Computed values

CsCdRuBr$_{6}$ (C2) was studied in r²SCAN+rVV10, where its effective density of valence states at 300 K equals 6.4e+20 per cm³, its distance to the next valence band of its spin equals 0.00 eV and its distance to the valence top of the other spin equals 0.33 eV.
Within r²SCAN+rVV10, KCrGeSe3 (P21/m) is found to have an effective density of valence states at 300 K of 2.5e+19 per cm³, a distance to the next valence band of its spin of 0.70 eV and a distance to the valence top of the other spin of 0.14 eV.
GaCrTe$_{3}$ (Pnma) was studied in r²SCAN+rVV10, where its effective density of valence states at 300 K equals 2.6e+19 per cm³, its distance to the next valence band of its spin equals 0.00 eV and its distance to the valence top of the other spin equals 0.12 eV.
Within r²SCAN, Na$_{2}$CdUS$_{4}$ (P2/m) is found to have an effective density of valence states at 300 K of 2.9e+20 per cm³, a distance to the next valence band of its spin of 0.39 eV and a distance to the valence top of the other spin of 1.43 eV.
Sr$_{2}$ScMoO$_{6}$ (P2$_{1}$/c) was studied in r²SCAN+U, where its effective density of valence states at 300 K equals 2.4e+20 per cm³, its distance to the next valence band of its spin equals 0.00 eV and its distance to the valence top of the other spin equals 1.73 eV.
Within r²SCAN+rVV10, PuIClF (R3m) is found to have an effective density of valence states at 300 K of 8.4e+20 per cm³, a distance to the next valence band of its spin of 0.20 eV and a distance to the valence top of the other spin of 0.94 eV.
C$_{14}$H$_{14}$MnN$_{2}$O$_{5}$S$_{2}$ (C2/c) was studied in r²SCAN+rVV10, where its effective density of valence states at 300 K equals 1.6e+21 per cm³, its distance to the next valence band of its spin equals 0.00 eV and its distance to the valence top of the other spin equals 1.55 eV.
CsCoCrF$_{6}$ (C2/m) was studied in r²SCAN+U, where its effective density of valence states at 300 K equals 9.5e+20 per cm³, its distance to the next valence band of its spin equals 0.00 eV and its distance to the valence top of the other spin equals 0.46 eV.
Within r²SCAN, BaYbSi$_{4}$N$_{7}$ (P6$_{3}$mc) is found to have an effective density of valence states at 300 K of 2.3e+20 per cm³, a distance to the next valence band of its spin of 0.18 eV and a distance to the valence top of the other spin of 0.03 eV.
Within r²SCAN+U, CuCoCrO$_{4}$ (P4$_{1}$22) is found to have an effective density of valence states at 300 K of 1.2e+20 per cm³, a distance to the next valence band of its spin of 0.00 eV and a distance to the valence top of the other spin of 0.40 eV.
Within r²SCAN+rVV10, SrPuCl$_{4}$ (C2/c) is found to have an effective density of valence states at 300 K of 2.4e+21 per cm³ and a distance to the next valence band of its spin of 0.00 eV.
Within r²SCAN+U, CaMn$_{2}$(PO$_{4}$)$_{2}$ (C2/c) is found to have an effective density of valence states at 300 K of 9e+20 per cm³, a distance to the next valence band of its spin of 0.00 eV and a distance to the valence top of the other spin of 0.14 eV.
Within r²SCAN+rVV10, CsAuPuS$_{3}$ (Cmcm) is found to have an effective density of valence states at 300 K of 7e+19 per cm³, a distance to the next valence band of its spin of 0.29 eV and a distance to the valence top of the other spin of 0.45 eV.
Within r²SCAN+rVV10, Bi$_{4}$VTe$_{7}$ (P-3m1) is found to have an effective density of valence states at 300 K of 1.4e+20 per cm³, a distance to the next valence band of its spin of 0.08 eV and a distance to the valence top of the other spin of 0.35 eV.
Y4CoCr3O12 (P-1) was studied in r²SCAN+U, where its effective density of valence states at 300 K equals 1.5e+20 per cm³, its distance to the next valence band of its spin equals 0.04 eV and its distance to the valence top of the other spin equals 0.05 eV.
Within r²SCAN+U, CaTi4O8 (C2/m) is found to have an effective density of valence states at 300 K of 2.8e+20 per cm³ and a distance to the next valence band of its spin of 0.04 eV.
Within r²SCAN+U, ThPaV$_{2}$O$_{8}$ (I-4) is found to have an effective density of valence states at 300 K of 1.2e+21 per cm³, a distance to the next valence band of its spin of 0.11 eV and a distance to the valence top of the other spin of 2.01 eV.
Within r²SCAN, Gd$_{2}$GeWO$_{8}$ (I-4) is found to have an effective density of valence states at 300 K of 1.1e+21 per cm³, a distance to the next valence band of its spin of 0.00 eV and a distance to the valence top of the other spin of 0.01 eV.
Within r²SCAN, Zn$_{3}$MnCr$_{8}$Se$_{16}$ (R3m) is found to have an effective density of valence states at 300 K of 1.4e+20 per cm³, a distance to the next valence band of its spin of 0.00 eV and a distance to the valence top of the other spin of 0.34 eV.
Within r²SCAN+rVV10, RbCu2RhCl8 (P-3) is found to have an effective density of valence states at 300 K of 3.8e+20 per cm³, a distance to the next valence band of its spin of 0.01 eV and a distance to the valence top of the other spin of 0.16 eV.
Na$_{2}$Mn$_{2}$CrO$_{6}$ (C2) was studied in r²SCAN+U, where its effective density of valence states at 300 K equals 7e+20 per cm³, its distance to the next valence band of its spin equals 1.49 eV and its distance to the valence top of the other spin equals 0.44 eV.
Li2Pu2Br7 (P-1) was studied in r²SCAN+rVV10, where its effective density of valence states at 300 K equals 7.5e+20 per cm³, its distance to the next valence band of its spin equals 0.34 eV and its distance to the valence top of the other spin equals 2.20 eV.
Within r²SCAN+rVV10, C$_{14}$H$_{24}$CuN$_{2}$O$_{10}$S$_{4}$ (P-1) is found to have an effective density of valence states at 300 K of 3.9e+20 per cm³, a distance to the next valence band of its spin of 0.64 eV and a distance to the valence top of the other spin of 0.27 eV.
Within r²SCAN, CaCuNpSe3 (Cmcm) is found to have an effective density of valence states at 300 K of 1.4e+19 per cm³, a distance to the next valence band of its spin of 0.04 eV and a distance to the valence top of the other spin of 0.98 eV.
Within r²SCAN+U+rVV10, CsMoCl$_{6}$ (R3m) is found to have an effective density of valence states at 300 K of 7.3e+20 per cm³, a distance to the next valence band of its spin of 0.38 eV and a distance to the valence top of the other spin of 0.44 eV.
Within r²SCAN+U, Sr$_{6}$UO$_{8}$ (Fm-3m) is found to have an effective density of valence states at 300 K of 2.6e+20 per cm³ and a distance to the next valence band of its spin of 0.39 eV.
Within r²SCAN+U, Rb2CoMnCl6 (#166) is found to have an effective density of valence states at 300 K of 7.5e+20 per cm³, a distance to the next valence band of its spin of 0.00 eV and a distance to the valence top of the other spin of 0.29 eV.
Within r²SCAN+U, LiMn$_{2}$F$_{6}$ (C2) is found to have an effective density of valence states at 300 K of 6.4e+20 per cm³, a distance to the next valence band of its spin of 0.29 eV and a distance to the valence top of the other spin of 2.80 eV.
MnSn2F11 (C2) was studied in r²SCAN+U, where its effective density of valence states at 300 K equals 6.9e+20 per cm³, its distance to the next valence band of its spin equals 0.07 eV and its distance to the valence top of the other spin equals 0.37 eV.
C$_{14}$H$_{13}$CuN$_{3}$OS (P-1) was studied in r²SCAN+rVV10, where its effective density of valence states at 300 K equals 1.7e+20 per cm³, its distance to the next valence band of its spin equals 0.06 eV and its distance to the valence top of the other spin equals 0.07 eV.
Within r²SCAN, EuCm(PO$_{4}$)$_{2}$ (I-4m2) is found to have an effective density of valence states at 300 K of 1.1e+21 per cm³, a distance to the next valence band of its spin of 0.00 eV and a distance to the valence top of the other spin of 0.50 eV.
Within r²SCAN+U, Yb$_{2}$Co$_{3}$O$_{8}$ (C2) is found to have an effective density of valence states at 300 K of 4.3e+20 per cm³, a distance to the next valence band of its spin of 0.04 eV and a distance to the valence top of the other spin of 0.12 eV.